Calculated properties

crystal, space group, theory, CIE L*, CIE a*, CIE 1976 b* coordinate, CIELAB chroma C*
Ni5RhSc6, Cmmm, DFT-r2SCAN, 65, 9, -2, 9